Calculated properties

formula, space group, functional, electron mean free path λ (300 K) [nm], ρph(300 K) [uOhm cm]
Nb2Ti3C4, C2/m, "phonons alone in r2SCAN, at 300 K", 7.3, 29.95